crystal & symmetry & functional & anisotropy field B$_{a}$ [T] & magnetic hardness parameter κ & upper limit of the energy product [kJ/m³] & spin magnetization μ₀M [T] \\
\hline
Fe2Rh3Si & Cmmm & r2SCAN with spin–orbit coupling & 0.20 & 0.28 & 157 & 1.21 \\
FeNi$_{2}$Pt & I$\bar{4}$m2, no. 119 & r2SCAN with spin–orbit coupling & 5.5 & 1.52 & 279 & 1.18 \\
VFe$_{2}$Pd$_{6}$ & C2/m, no. 12 & r2SCAN with spin–orbit coupling & 1.9 & 1.42 & 45 & 0.48 \\